Computed values

With r2SCAN+rVV10, we obtain for FrNa2P [Pmmn, orthorhombic] a calculated least direct gap of 0.52 eV, a calculated band gap with spin-orbit coupling of 0.43 eV and a calculated least direct gap with spin-orbit coupling of 0.52 eV.
With r²SCAN, we obtain for NaYCr2O8 [I-4m2, tetragonal] a calculated least direct gap of 2.44 eV.
With HSE06, we obtain for ordered Mg0.5Cd0.5GeP2 [I-4, tetragonal] a calculated least direct gap of 2.19 eV, a density of 3.79 g/cm³ and an energy above competing phases of -1 meV/atom.
With HSE06, we obtain for SmHoY2N4 [P2/m, monoclinic] (remark: 4f levels left out) a calculated least direct gap of 0.91 eV.